Computed values

NbSe5 in Cmcm, No. 63
functional: HSE06
theoretical bandgap energy: 0.00 eV

HgMgSc2 in Fm-3m, No. 225
functional: r²SCAN
theoretical bandgap energy: 0.00 eV

Rb3NaAuICl2 in Pm, +2.25% shear strain between [100] and [010]
functional: HSE06
theoretical bandgap energy: 3.53 eV

zinc-blende InP in F-43m, +2.4% uniaxial strain along [110]
functional: r2SCAN0
theoretical bandgap energy: 2.11 eV
expt.: unstrained InP (zinc blende, F-43m): band gap 1.34 eV (300 K)

GaPd2Sc in P63/mmc, No. 194, (10-10) facet, film 11.1 angstroms in thickness
functional: HSE06
theoretical bandgap energy: 0.00 eV

C9H8INO2S in P-1, at 3 GPa
functional: HLE16
theoretical bandgap energy: 2.70 eV

Ca6La6ScGa12Hf6SbO48 in R-3
functional: r2SCANh
theoretical bandgap energy: 2.75 eV

CaNi2F6 in P-31m
functional: r2SCAN+U
theoretical bandgap energy: 5.29 eV

SiO2 in Ibam, No. 72, -3.6% equibiaxial strain in (010)
functional: HISS
theoretical bandgap energy: 8.86 eV
expt.: unstrained SiO2 (quartz, P3121): band gap 9.0 eV (approximate)

MgCs2I3Br in Immm, No. 71
functional: HSE06
theoretical bandgap energy: 3.94 eV

Sr2Pb2Sb2O in I4mm
functional: PBE0
theoretical bandgap energy: 1.17 eV

ZnGeAsP in I-42d, No. 122, disordered solid solution
functional: HSE06
theoretical bandgap energy: 1.64 eV